Calculated properties

Within r2SCAN, La$_{3}$Cu$_{4}$In$_{7}$ (space group C2/m) is found to have a formation energy from the elements of -0.43 eV per atom.